| Compound | Space group | Theory | Result |
|---|---|---|---|
| Y5Ni2Si | I4/mcm | r2SCAN meta-GGA | ρλ along the worst axis 27.6 ×10⁻¹⁶ Ω m² |
| ordered Mo0.5W0.5O2 | No. 123 | HSE06 hybrid DFT | cell volume per atom 9.9 Å³/atom |